Task: estimate the r2SCAN result for SnBeP2 (space group P3m1).
Answer: total magnetic moment 0.00 μB per formula unit

Q: What does r2SCAN+rVV10 give for Sn4Sr2Te2Se3S (space group P3m1)?
A: The total magnetic moment is 0.00 μB per formula unit.

Task: estimate the r2SCAN+U+rVV10 result for Sr3NiO4 (space group Immm).
Answer: total magnetic moment 0.00 μB per formula unit

Q: What does r2SCAN give for Cd3Si8C8 (space group P-3m1)?
A: The total magnetic moment is 0.00 μB per formula unit.

Q: What does r2SCAN give for Ni17Y2 (space group R-3m)?
A: The total magnetic moment is 8.9 μB per formula unit.

Q: What does r2SCAN give for Ga8Si (space group C2/m)?
A: The total magnetic moment is 0.00 μB per formula unit.

Task: estimate the HSE06 result for CrKO2 (space group R-3m).
Answer: total magnetic moment 0.00 μB per formula unit

Q: What does r2SCAN give for In2BiO3F3 (space group P-1)?
A: The total magnetic moment is 0.00 μB per formula unit.

Q: What does r2SCAN give for SnSr3OSe4 (space group Pna2_1)?
A: The total magnetic moment is 0.00 μB per formula unit.

Q: What does r2SCAN+U give for VCaRb2F6 (space group Fm-3m)?
A: The total magnetic moment is 0.00 μB per formula unit.

Q: What does r2SCAN+U+rVV10 give for Cu2CoCl5 (space group Cm)?
A: The total magnetic moment is 0.00 μB per formula unit.

Task: estimate the vdW-DF-cx result for VAlTe4 (space group P-6m2) (remark: another spin order may be lower).
Answer: total magnetic moment 0.83 μB per formula unit

Task: estimate the r2SCAN+rVV10 result for PuLi2Rb3Br9 (space group P-3m1).
Answer: total magnetic moment 0.00 μB per formula unit

Q: What does r2SCAN give for Hg5Gd (space group P6_322)?
A: The total magnetic moment is 0.00 μB per formula unit.

Q: What does SCAN+rVV10 give for Zn2Ru3Cr (space group P4/mmm) (remark: another spin order may be lower)?
A: The total magnetic moment is 2.16 μB per formula unit.

Task: estimate the HSE06 result for Ag3Ni12Co (space group P4/mmm) (remark: doubtful: the cells may be in different spin or electronic states, so their differences needn't come from the stated change; another spin order may be lower).
Answer: total magnetic moment 10.51 μB per formula unit

Q: What does r2SCAN give for BiTlO2 (space group P2/c)?
A: The total magnetic moment is 0.00 μB per formula unit.

Q: What does r2SCAN give for Pr6O8Se (space group P-31m) (remark: 4f moments left out)?
A: The total magnetic moment is 0.00 μB per formula unit.

Task: estimate the r2SCAN result for CaBi2ZrS6 (space group P21/c).
Answer: total magnetic moment 0.00 μB per formula unit

Task: estimate the rVV10 result for AuH4CoO4 (space group P-1) (remark: another spin order may be lower).
Answer: total magnetic moment 1.81 μB per formula unit

Q: What does r2SCAN give for Ni3MnZrSc (space group R3m)?
A: The total magnetic moment is 3.1 μB per formula unit.

Task: estimate the r2SCAN result for PdV3 (space group P4/nmm).
Answer: total magnetic moment 0.00 μB per formula unit

Task: estimate the r2SCAN+rVV10 result for Mg2Sn2SbP3 (space group C2).
Answer: total magnetic moment 0.00 μB per formula unit

Task: estimate the LDA result for Mn2SbBr (space group R3m).
Answer: total magnetic moment 0.07 μB per formula unit

Task: estimate the LDA result for In3Pb4 (space group R-3m).
Answer: total magnetic moment 0.00 μB per formula unit

Task: estimate the SOGGA result for Pd7Co (space group Fm-3m) (remark: doubtful).
Answer: total magnetic moment 4.68 μB per formula unit

Q: What does PBE give for CoAl (space group P213)?
A: The total magnetic moment is 0.33 μB per formula unit.

Task: estimate the r2SCAN result for Be2CaF6 (space group P2).
Answer: total magnetic moment 0.00 μB per formula unit

Q: What does PBE give for Ti3Cu (space group P4/mmm)?
A: The total magnetic moment is 0.00 μB per formula unit.

Q: What does r2SCAN give for CoNa2C2O6 (space group P-1)?
A: The total magnetic moment is 0.00 μB per formula unit.

Q: What does LDA give for Ni3Pd2PtCr4 (space group P4mm) (remark: not the ground state; doubtful)?
A: The total magnetic moment is 0.00 μB per formula unit.

Q: What does HSE06 give for Ni2PtMnN (space group P4/mmm)?
A: The total magnetic moment is 1.77 μB per formula unit.